With r2SCAN, we obtain for TlPd$_2$TiO$_5$ [No. 47] a unit-cell volume (Z = 4) of 462.2 Å³.